{"compound": "O19PbTa7", "space_group": "C2", "method": "DFT (r2SCAN)", "magnetic moment [μB per atom]": 0.00}
{"compound": "inverse perovskite InNTi3", "method": "PBEsol+DMFT", "largest lasting moment of a d shell in the paramagnet [μB]": 0.248, "largest instantaneous moment of a d shell [μB]": 1.619, "mass enhancement of the quasiparticles": 1.321}